First-principles data

crystal & symmetry & method & unit-cell volume (Z = 4) [Å³] \\
\hline
Ag5Cu4 & Fmm2 & MACE-MPA-0 (machine-learned potential) & 555.5 \\